Simulation summary

Formula & Space group & Theory & Remark & Result \\
\hline
Sc$_2$CuGe & P2$_1$/m & r²SCAN & - & C$_{46}$ -2.2 GPa \\
orthorhombic Lu$_2$Mo$_3$O$_{12}$ & - & r²SCAN & - & C$_{11}$ 40.9 GPa; C$_{12}$ 7.4 GPa; C$_{13}$ 5.3 GPa; C$_{22}$ 80.7 GPa; C$_{23}$ 44.9 GPa; C$_{33}$ 79.3 GPa \\
NiGa$_2$CrO$_6$ & C2/c & r2SCAN+U & - & C$_{46}$ 14.8 GPa \\
MnAl$_2$TeO$_8$ & Cmmm & r2SCAN+U & - & C$_{11}$ 618 GPa; C$_{12}$ 23.5 GPa; C$_{13}$ 101 GPa; C$_{22}$ 340 GPa; C$_{23}$ 160 GPa; C$_{33}$ 516 GPa \\
NiPtGa & C2/m & r²SCAN & - & C$_{46}$ 9.9 GPa \\
HfZrCSe & P6$_3$mc & r²SCAN & - & C$_{11}$ 297 GPa; C$_{12}$ 84.7 GPa; C$_{13}$ 97.7 GPa; C$_{33}$ 317 GPa; C$_{44}$ 131 GPa \\
SrCaCu$_4$Al$_2$ & P$\bar{6}$m2 & r²SCAN & - & C$_{11}$ 156 GPa; C$_{12}$ 48.5 GPa; C$_{13}$ 16.6 GPa; C$_{33}$ 93.2 GPa; C$_{44}$ 15.1 GPa \\
Zr7In3 & C2/m & r²SCAN & - & C$_{11}$ 164 GPa; C$_{12}$ 75.7 GPa; C$_{13}$ 51.2 GPa; C$_{22}$ 130 GPa; C$_{23}$ 87.0 GPa; C$_{33}$ 157 GPa \\
C$_{30}$H$_{24}$CoN$_4$O$_8$ & P$\bar{1}$ & r2SCAN+rVV10 & - & C$_{11}$ 41.8 GPa; C$_{12}$ 17.6 GPa; C$_{13}$ 26.3 GPa; C$_{22}$ 18.8 GPa; C$_{23}$ 15.6 GPa; C$_{33}$ 49.3 GPa \\
CaY$_5$ & Cm & r²SCAN & - & C$_{44}$ 23.0 GPa; C$_{55}$ 26.2 GPa; C$_{66}$ 24.8 GPa; C$_{15}$ -0.8 GPa; C$_{25}$ 6.0 GPa; C$_{35}$ 3.6 GPa \\
BaYGaS$_4$ & P2$_1$/m & r2SCAN+rVV10 & elastically unstable & C$_{44}$ 19.2 GPa; C$_{55}$ 31.6 GPa; C$_{66}$ -25.8 GPa; C$_{15}$ -19.1 GPa; C$_{25}$ -0.1 GPa; C$_{35}$ 2.1 GPa \\
Y$_5$Bi$_4$S & I4/m & r2SCAN+rVV10 & - & C$_{11}$ 143 GPa; C$_{12}$ 36.2 GPa; C$_{13}$ 18.2 GPa; C$_{33}$ 155 GPa; C$_{44}$ 27.2 GPa; C$_{66}$ 43.0 GPa \\
Cr2Pd9In & P4/mmm & r²SCAN & - & C$_{11}$ 205 GPa; C$_{12}$ 146 GPa; C$_{13}$ 147 GPa; C$_{33}$ 200 GPa; C$_{44}$ 82.4 GPa; C$_{66}$ 84.9 GPa \\
Ti3In2Al & P4/mmm & r²SCAN & - & C$_{11}$ 211 GPa; C$_{12}$ 51.6 GPa; C$_{13}$ 66.4 GPa; C$_{33}$ 180 GPa; C$_{44}$ 86.9 GPa; C$_{66}$ 44.8 GPa \\
RhRuTaO$_6$ & P4$_2$nm & r²SCAN & - & C$_{11}$ 312 GPa; C$_{12}$ 238 GPa; C$_{13}$ 208 GPa; C$_{33}$ 401 GPa; C$_{44}$ 108 GPa; C$_{66}$ 239 GPa \\
CaW$_2$O$_6$ & C2/m & r2SCAN+U & - & C$_{46}$ 14.4 GPa \\
Ca$_2$LaInSe$_4$ & P2/m & r2SCAN+rVV10 & - & C$_{44}$ 33.3 GPa; C$_{55}$ 36.6 GPa; C$_{66}$ 24.1 GPa; C$_{15}$ -18.3 GPa; C$_{25}$ 10.7 GPa; C$_{35}$ 1.3 GPa \\
SrCaU$_2$O$_8$ & R$\bar{3}$m & r²SCAN & - & C$_{11}$ 226 GPa; C$_{12}$ 144 GPa; C$_{13}$ 98.1 GPa; C$_{33}$ 227 GPa; C$_{44}$ 90.2 GPa; C$_{14}$ -15.6 GPa \\
defect chalcopyrite CdAl$_2$Te$_4$ & - & r2SCAN+rVV10 and r2SCAN & - & C$_{11}$ 48.4 GPa; C$_{12}$ 21.2 GPa; C$_{13}$ 28.0 GPa; C$_{33}$ 48.2 GPa; C$_{44}$ 26.7 GPa; C$_{66}$ 22.5 GPa \\
Sc$_2$ZrNi$_4$Si$_4$ & Immm & r²SCAN & - & C$_{11}$ 284 GPa; C$_{12}$ 102 GPa; C$_{13}$ 92.6 GPa; C$_{22}$ 310 GPa; C$_{23}$ 75.5 GPa; C$_{33}$ 315 GPa \\
Mn$_2$Ni$_3$As & R$\bar{3}$m & r²SCAN & - & C$_{11}$ 257 GPa; C$_{12}$ 83.5 GPa; C$_{13}$ 104 GPa; C$_{33}$ 347 GPa; C$_{44}$ 72.4 GPa; C$_{14}$ 7.6 GPa \\
Mg5Ga & Cmmm & r²SCAN & - & C$_{11}$ 72.2 GPa; C$_{12}$ 33.6 GPa; C$_{13}$ 25.2 GPa; C$_{22}$ 62.8 GPa; C$_{23}$ 34.6 GPa; C$_{33}$ 72.6 GPa \\
W2Ru3Ir3 & Pm & r²SCAN & - & C$_{44}$ 197 GPa; C$_{55}$ 219 GPa; C$_{66}$ 196 GPa; C$_{15}$ 2.3 GPa; C$_{25}$ 3.2 GPa; C$_{35}$ -6.4 GPa \\
G-La$_2$Si$_2$O$_7$ & - & r²SCAN & - & C$_{44}$ 49.4 GPa; C$_{55}$ 47.8 GPa; C$_{66}$ 26.6 GPa; C$_{15}$ 8.7 GPa; C$_{25}$ 2.8 GPa; C$_{35}$ 9.0 GPa \\